Calculated properties

GGA-PBEsol run on Ba2Ca2SiGeS8 (space group Pm) finished: volume of the conventional unit cell = 339.5 Å³, number of formula units Z = 1
r2SCAN meta-GGA run on Ga2Al3As5 (space group I-4m2) finished: cell volume V = 456.9 Å³, number of formula units Z = 2
PET-OMAD-S (machine-learned potential) run on Al2GaN3 (space group No. 139) finished: volume of the conventional unit cell = 104.1 Å³, number of formula units Z = 2, volume per atom = 8.678 Å³
GGA-PBEsol run on AgAu3Pd2 (space group No. 12) finished: unit-cell volume (12 atoms) = 192.5 Å³
SevenNet-l3i5 (machine-learned potential) run on Ba2Br6Sr (space group No. 189) finished: cell volume (Z = 1) = 302.7 Å³, volume per atom = 33.64 Å³
DFT-LDA run on alpha-quartz O2Si finished: cell volume (Z = 3) = 109.8 Å³, volume per atom = 12.20 Å³
GGA-PBEsol run on Ru2ScZr (space group No. 225) finished: unit cell volume = 261.8 Å³, number of formula units Z = 4
HSE06+D3 run on matlockite-type BiIO finished: volume of the unit cell (6 atoms) = 139.3 Å³, volume per atom = 23.21 Å³